Calculated properties

formula & symmetry & functional & unit cell volume [Å³] & number of atoms in the cell \\
\hline
YScCSe & P$\bar{3}$m1 & AM05 & 142.2 & 8 \\